Calculated properties

At the AMSET without the carriers' screening of phonons (r2SCAN's bands fitted to HSE06's, with spin-orbit coupling) level, Li6SnGeSb6Te14 [R3] (temperature: 600, bands: hse06, carriers: electrons, doping: 19) shows a thermoelectric power from AMSET for 10¹⁹ electrons/cm³ at 600 K of -410 μV/K.
According to AMSET without the carriers' screening of phonons (r2SCAN's bands fitted to HSE06's, with spin-orbit coupling), HgCd4Ga2Se8 [I-4m2] (temperature: 600, bands: hse06, carriers: electrons, doping: 19) has a thermoelectric power from AMSET for 10¹⁹ electrons/cm³ at 600 K of -148 μV/K, an AMSET-calculated power factor (PF) at 600 K, maximised over electron concentration of 3.4 μW/(cm K²), a (S²σ)_max along the best-performing axis (n-type, T = 600 K, AMSET) of 3.5 μW/(cm K²), a ratio of the maximum n-type power factor along the best axis to the worst-axis power factor at the same carrier concentration (AMSET, 600 K) of 1.1 and a maximum n-type thermoelectric figure of merit at 600 K for an assumed κ_L of 0.17.